First-principles data

Calculations on ZnSnN2 in Pmn21 with PBEsol yield a unit cell volume (Z = 2) of 107.6 Å³.
With r2SCAN, we obtain for YPd$_5$Te in P4/mmm a cell volume V (Z = 1) of 128.3 Å³ and a volume per atom of 18.32 Å³.